First-principles data

| compound | symmetry | theory | result |
|---|---|---|---|
| ordered Hg0.75Cd0.25Te | P-43m | r2SCAN+rVV10 | energy above hull (E_hull) 4 meV per atom; cohesive energy per atom 1.94 eV per atom; electronic DOS g(EF) 0.002 per eV per atom; bare Sommerfeld coefficient 0.010 mJ/(mol K²); ρ 7.32 g cm⁻³; formation energy per atom including spin-orbit coupling -0.258 eV per atom |
| Ru5CuAl6 | Immm | DFT-r2SCAN | energy above hull (E_hull) 0.0 meV per atom; cohesive energy per atom 5.45 eV per atom; electronic DOS g(EF) 0.40 per eV per atom; bare Sommerfeld coefficient 11.3 mJ/(mol K²); ρ 7.66 g cm⁻³ |
| CoFeMn2 | F-43m | DFT-r2SCAN | energy above hull (E_hull) 207 meV per atom; cohesive energy per atom 3.93 eV per atom; electronic DOS g(EF) 0.87 per eV per atom; bare Sommerfeld coefficient 8.16 mJ/(mol K²); ρ 7.39 g cm⁻³ |
| Bi2La4N | I4/mmm | r2SCAN+rVV10 | energy above hull (E_hull) 71 meV per atom; cohesive energy per atom 5.03 eV per atom; electronic DOS g(EF) 0.57 per eV per atom; bare Sommerfeld coefficient 9.38 mJ/(mol K²); ρ 7.77 g cm⁻³; formation energy per atom including spin-orbit coupling -1.180 eV per atom |
| Au2BaGaMg | I-4m2 | DFT-r2SCAN | energy above hull (E_hull) 47 meV per atom; cohesive energy per atom 3.33 eV per atom; electronic DOS g(EF) 0.47 per eV per atom; bare Sommerfeld coefficient 5.55 mJ/(mol K²); ρ 8.65 g cm⁻³; formation energy per atom including spin-orbit coupling -0.655 eV per atom |
| Cu2TaF8 | P-3m1 | r2SCAN+U | energy above hull (E_hull) 141 meV per atom; electronic DOS g(EF) 0.14 per eV per atom; bare Sommerfeld coefficient 3.7 mJ/(mol K²); ρ 5.26 g cm⁻³; formation energy per atom including spin-orbit coupling -2.544 eV per atom |
| IrPt6Rh5 | Immm | DFT-r2SCAN | energy above hull (E_hull) 36 meV per atom; cohesive energy per atom 5.70 eV per atom; electronic DOS g(EF) 1.55 per eV per atom; bare Sommerfeld coefficient 43.9 mJ/(mol K²); ρ 17.88 g cm⁻³; formation energy per atom including spin-orbit coupling -0.012 eV per atom |
| Fe3Gd2Si5 | P4/mnc | DFT-r2SCAN | energy above hull (E_hull) 9 meV per atom; cohesive energy per atom 5.07 eV per atom; electronic DOS g(EF) 0.24 per eV per atom; bare Sommerfeld coefficient 5.6 mJ/(mol K²); ρ 6.95 g cm⁻³ |
| Mn3N2 | R-3c | DFT-r2SCAN | energy above hull (E_hull) 115 meV per atom; cohesive energy per atom 4.32 eV per atom; electronic DOS g(EF) 0.27 per eV per atom; bare Sommerfeld coefficient 3.20 mJ/(mol K²); ρ 5.96 g cm⁻³ |
| GaMg5Sn6 | Cmmm | DFT-r2SCAN | energy above hull (E_hull) 139 meV per atom; cohesive energy per atom 2.61 eV per atom; electronic DOS g(EF) 0.38 per eV per atom; bare Sommerfeld coefficient 10.7 mJ/(mol K²); ρ 5.35 g cm⁻³; formation energy per atom including spin-orbit coupling -0.025 eV per atom |
| CoO4Sr2 | C2/m | r2SCAN+U | energy above hull (E_hull) 6 meV per atom; electronic DOS g(EF) 0.05 per eV per atom; bare Sommerfeld coefficient 0.77 mJ/(mol K²); ρ 5.39 g cm⁻³ |
| MgO24Rh3S6 | R3 | DFT-r2SCAN | energy above hull (E_hull) 0.0 meV per atom; cohesive energy per atom 4.41 eV per atom; electronic DOS g(EF) 0.30 per eV per atom; bare Sommerfeld coefficient 24.1 mJ/(mol K²); ρ 3.56 g cm⁻³ |
| CuFe6Ni5 | Cmmm | DFT-r2SCAN | energy above hull (E_hull) 23 meV per atom; cohesive energy per atom 4.66 eV per atom; electronic DOS g(EF) 0.52 per eV per atom; bare Sommerfeld coefficient 14.6 mJ/(mol K²); ρ 8.50 g cm⁻³ |
| La2Ru | Pnma | DFT-r2SCAN | energy above hull (E_hull) 0.0 meV per atom; cohesive energy per atom 5.04 eV per atom; electronic DOS g(EF) 0.61 per eV per atom; bare Sommerfeld coefficient 4.29 mJ/(mol K²); ρ 7.51 g cm⁻³ |
| PdAgAu2Sn6 | P21/c | DFT-r2SCAN | energy above hull (E_hull) 85 meV per atom; cohesive energy per atom 3.41 eV per atom; electronic DOS g(EF) 0.39 per eV per atom; bare Sommerfeld coefficient 9.2 mJ/(mol K²); ρ 9.49 g cm⁻³; formation energy per atom including spin-orbit coupling -0.076 eV per atom |
| Mn2Co3Ga | P-3m1 | DFT-r2SCAN | energy above hull (E_hull) 25 meV per atom; cohesive energy per atom 4.10 eV per atom; electronic DOS g(EF) 0.60 per eV per atom; bare Sommerfeld coefficient 8.46 mJ/(mol K²); ρ 8.49 g cm⁻³ |